Q: What does r²SCAN+U give for BaO$_{6}$W$_{2}$ [C2/m, monoclinic]?
A: The free path beyond which half of the heat is carried at 300 K by the Boltzmann equation in r2SCAN+U is 12.7 nm and the share of the heat-carrying phonons' scattering that is by four-phonon collisions at 300 K by the Boltzmann equation in r2SCAN+U is 7.7 %.